Calculated properties

| formula | space group | case | theory | remark | result | expt. |
|---|---|---|---|---|---|---|
| scandium orthoniobate (ScNbO4) | C2/m | - | r²SCAN | - | lowest optical phonon at the zone centre (negative if imaginary) 82.27 cm⁻¹; mean linear thermal expansion coefficient at 300 K 2.382 10⁻⁶/K; mean Grüneisen parameter at 300 K 0.524; heat capacity at constant pressure at 300 K 112.56 J/(mol K); entropy at 298.15 K 108.48 J/(mol K) | - |
| β-ZrSi | Cmcm | - | r²SCAN, harmonic | - | ratio of the lowest phonon gap's upper edge to its lower (1 if there is no gap) by r2SCAN 1.32; zero-point energy by r2SCAN 47.1 meV per atom; vibrational entropy at 298 K by r2SCAN 47.2 J/(mol K) | - |
| TaCrP | P-62m | - | PBEsol+DMFT | - | electronic heat capacity coefficient γ 12.069 mJ/(mol K²) | - |
| Ta4WMoPt2 | Amm2 | - | PBEsol+DMFT | - | electronic heat capacity coefficient γ 14.088 mJ/(mol K²) | - |
| Sr3Zn2Ge3 | Cmcm | - | r²SCAN | - | energy above hull 79 meV/atom; cohesive energy 3.07 eV/atom; states at Fermi level 0.04 per eV per atom; unenhanced Sommerfeld coefficient 0.80 mJ/(mol K²); density 5.23 g/cm³ | - |
| BaAsF<sub>5</sub> | P-1 | - | r²SCAN | - | isochoric heat capacity (50 K) 45.5 J/(mol K); isochoric heat capacity (100 K) 91.0 J/(mol K); isochoric heat capacity (200 K) 135.1 J/(mol K); isochoric heat capacity (298 K) 153.3 J/(mol K); isochoric heat capacity (600 K) 168.7 J/(mol K); isochoric heat capacity (1000 K) 172.2 J/(mol K) | - |
| Bi2PdO4 | P4/ncc | - | r²SCAN | - | vibrational entropy (50 K) 24.5 J/(mol K); vibrational entropy (100 K) 63.0 J/(mol K); vibrational entropy (200 K) 130.2 J/(mol K); vibrational entropy (298 K) 183.4 J/(mol K); vibrational entropy (600 K) 293.3 J/(mol K); vibrational entropy (1000 K) 379.4 J/(mol K) | - |
| VAl<sub>8</sub> | I4/mmm | - | r²SCAN | - | energy above hull 91 meV/atom; cohesive energy 3.77 eV/atom; states at Fermi level 0.49 per eV per atom; unenhanced Sommerfeld coefficient 10.35 mJ/(mol K²); density 3.14 g/cm³ | - |
| Hf<sub>4</sub>Be<sub>2</sub>GeSiTe<sub>2</sub> | Pmm2 | element: Ge | r²SCAN+rVV10, harmonic | - | ratio of the lowest phonon gap's upper edge to its lower (1 if there is no gap) by r2SCAN 1.12; zero-point energy by r2SCAN 45.2 meV per atom; vibrational entropy at 298 K by r2SCAN 288 J/(mol K); mean frequency of Ge's vibrations by r2SCAN 219 cm⁻¹; mean force constant of Ge by r2SCAN 240 N/m; root-mean-square displacement of Ge along one axis at 0 K by r2SCAN 0.035 Å | - |
| ZrTiSn<sub>2</sub>Se<sub>2</sub> | P4mm | - | PBEsol+DMFT | - | electronic heat capacity coefficient γ 6.798 mJ/(mol K²) | - |
| Ni<sub>2</sub>PtTe<sub>6</sub> | R-3 | - | GGA-PBEsol | - | mean linear thermal expansion coefficient at 300 K 11.70 10⁻⁶/K; mean Grüneisen parameter at 300 K 1.181; heat capacity at constant pressure at 300 K 222.21 J/(mol K); entropy at 298.15 K 357.57 J/(mol K) | - |
| La<sub>3</sub>YSb<sub>3</sub> | C2 | - | r²SCAN+rVV10 | - | energy above hull 28 meV/atom; cohesive energy 4.92 eV/atom; states at Fermi level 1.09 per eV per atom; unenhanced Sommerfeld coefficient 18.06 mJ/(mol K²); density 6.65 g/cm³; formation energy with spin-orbit coupling -1.293 eV/atom | - |
| LuCo<sub>2</sub>Ge<sub>2</sub> | Fmmm | - | PBEsol+DMFT | - | electronic heat capacity coefficient γ 8.880 mJ/(mol K²) | - |
| strontium zirconium selenide (SrZrSe3) | Pnma | - | r²SCAN+rVV10 | - | vibrational entropy (50 K) 24.5 J/(mol K); vibrational entropy (100 K) 74.0 J/(mol K); vibrational entropy (200 K) 146.5 J/(mol K); vibrational entropy (298 K) 193.5 J/(mol K); vibrational entropy (600 K) 279.0 J/(mol K); vibrational entropy (1000 K) 342.5 J/(mol K) | - |
| B2 TaRu | - | - | r²SCAN | - | energy above hull 98 meV/atom; cohesive energy 7.46 eV/atom; states at Fermi level 0.99 per eV per atom; unenhanced Sommerfeld coefficient 4.68 mJ/(mol K²); density 14.84 g/cm³; formation energy with spin-orbit coupling -0.342 eV/atom | TaRu (L1_0, P4/mmm): density = 14.83 g/cm³ |
| Pd<sub>7</sub>In | I4/mmm | - | PBEsol+DMFT | - | electronic heat capacity coefficient γ 21.848 mJ/(mol K²) | - |
| LaTa<sub>2</sub>Ir<sub>2</sub> | I4/mmm | - | r²SCAN | - | energy above hull 0.0 meV/atom; cohesive energy 7.50 eV/atom; states at Fermi level 0.64 per eV per atom; unenhanced Sommerfeld coefficient 7.50 mJ/(mol K²); density 13.83 g/cm³; formation energy with spin-orbit coupling -0.699 eV/atom | - |
| LaAuSnS | R-3m | - | r²SCAN+rVV10 | - | energy above hull 124 meV/atom; cohesive energy 4.89 eV/atom; states at Fermi level 0.25 per eV per atom; unenhanced Sommerfeld coefficient 2.32 mJ/(mol K²); density 7.57 g/cm³; formation energy with spin-orbit coupling -1.247 eV/atom | - |
| YV2Sn2 | I4/mmm | - | PBEsol+DMFT | - | electronic heat capacity coefficient γ 9.140 mJ/(mol K²) | - |
| MgRh<sub>2</sub>Si | Fm-3m | - | PBEsol+DMFT | - | electronic heat capacity coefficient γ 2.720 mJ/(mol K²) | - |
| Ni<sub>3</sub>Pt<sub>2</sub> | Fdd2 | - | r²SCAN | - | energy above hull 98 meV/atom; cohesive energy 5.08 eV/atom; states at Fermi level 1.16 per eV per atom; unenhanced Sommerfeld coefficient 13.65 mJ/(mol K²); density 14.74 g/cm³; formation energy with spin-orbit coupling -0.011 eV/atom | - |
| Ca<sub>2</sub>InSi | Amm2 | - | r²SCAN | - | energy above hull 43 meV/atom; cohesive energy 3.36 eV/atom; states at Fermi level 0.24 per eV per atom; unenhanced Sommerfeld coefficient 2.24 mJ/(mol K²); density 3.37 g/cm³ | - |
| Sn<sub>0.79</sub>Ga<sub>0.13</sub>In<sub>0.08</sub>O<sub>1.9</sub> glass | - | - | r²SCAN+rVV10 | a learned potential made the glass | vibrational entropy at 300 K 2.36 k_B per atom; zero-point energy 68.8 meV/atom | - |
| NbP | I41md | - | r²SCAN | - | vibrational entropy (50 K) 1.2 J/(mol K); vibrational entropy (100 K) 8.2 J/(mol K); vibrational entropy (200 K) 27.2 J/(mol K); vibrational entropy (298 K) 43.0 J/(mol K); vibrational entropy (600 K) 75.2 J/(mol K); vibrational entropy (1000 K) 100.0 J/(mol K) | - |
| Ti<sub>2</sub>RhIr | Cmmm | - | r²SCAN | - | energy above hull 25 meV/atom; cohesive energy 6.35 eV/atom; states at Fermi level 1.06 per eV per atom; unenhanced Sommerfeld coefficient 10.00 mJ/(mol K²); density 10.97 g/cm³; formation energy with spin-orbit coupling -0.868 eV/atom | - |
| FeAgZn4 | P4/mmm | - | r²SCAN | - | energy above hull 41 meV/atom; cohesive energy 2.23 eV/atom; states at Fermi level 0.29 per eV per atom; unenhanced Sommerfeld coefficient 4.02 mJ/(mol K²); density 8.36 g/cm³ | - |
| Hf<sub>6</sub>Sn<sub>2</sub>C | Fm-3m | - | r²SCAN | - | energy above hull 93 meV/atom; cohesive energy 6.25 eV/atom; states at Fermi level 0.11 per eV per atom; unenhanced Sommerfeld coefficient 2.34 mJ/(mol K²); density 12.39 g/cm³; formation energy with spin-orbit coupling -0.437 eV/atom | - |
| Cu<sub>2</sub>ZnSiSeS<sub>3</sub> | Cm | - | r²SCAN | - | isochoric heat capacity (50 K) 50.4 J/(mol K); isochoric heat capacity (100 K) 103.2 J/(mol K); isochoric heat capacity (200 K) 157.6 J/(mol K); isochoric heat capacity (298 K) 177.6 J/(mol K); isochoric heat capacity (600 K) 193.6 J/(mol K); isochoric heat capacity (1000 K) 197.6 J/(mol K) | - |
| Sc<sub>2</sub>Rh<sub>5</sub>B<sub>2</sub>Sb | P4/mbm | - | r²SCAN | - | energy above hull 0.0 meV/atom; cohesive energy 5.89 eV/atom; states at Fermi level 0.27 per eV per atom; unenhanced Sommerfeld coefficient 6.5 mJ/(mol K²); density 8.96 g/cm³; formation energy with spin-orbit coupling -0.863 eV/atom | - |
| Al<sub>0.75</sub>P<sub>0.25</sub>O<sub>1.75</sub> glass | - | - | r²SCAN+rVV10 | a learned potential made the glass | vibrational entropy at 300 K 1.64 k_B per atom; zero-point energy 97.3 meV/atom | - |
| BCaAlO<sub>x</sub>N<sub>y</sub> glass (B:Ca:Al = 58:37:5, O:N = 56:44) | - | - | r²SCAN+rVV10 | a learned potential made the glass | vibrational entropy at 300 K 1.82 k_B per atom; zero-point energy 106 meV/atom | - |
| BaCuAs2 | Fmm2 | - | r²SCAN | - | energy above hull 62 meV/atom; cohesive energy 3.62 eV/atom; states at Fermi level 0.68 per eV per atom; unenhanced Sommerfeld coefficient 6.40 mJ/(mol K²); density 5.98 g/cm³ | - |